Task: estimate the r2SCAN result for CrPd<sub>12</sub>Bi<sub>3</sub> intermetallic (P4/mmm).
Answer: Bi 6p orbital occupancy per atom 2.9 and normalized first moment of the occupied Bi 6p projected density of states about E<sub>F</sub> -4.70 eV

Task: estimate the r2SCAN+U shifted to the HSE06 gap result for the radium copper vanadium fluoride Ra<sub>2</sub>CuV<sub>2</sub>F<sub>12</sub> (P1).
Answer: refractive index extrapolated to infinite wavelength 1.58, high-frequency dielectric constant ε<sub>∞</sub> 2.49, refractive index at a wavelength of 589 nm 1.60, long-wavelength refractive-index anisotropy 0.034, refractive-index anisotropy at 589 nm 0.048 and V<sub>d</sub> 35

Task: estimate the r2SCAN+rVV10 result for CaF<sub>2</sub> (110)/NaMgF<sub>3</sub> (010), fit 2.
Answer: separation work 0.880 J/m², shortest interfacial contact distance 1.99 Å and potential step due to the interface dipole -1.11 eV

Q: What does r2SCAN+U give for the cobalt manganese titanium oxide Co<sub>3</sub>Mn<sub>3</sub>Ti<sub>2</sub>O<sub>16</sub> (Cm)?
A: The maximum spin moment within an atomic sphere is 2.61 μB.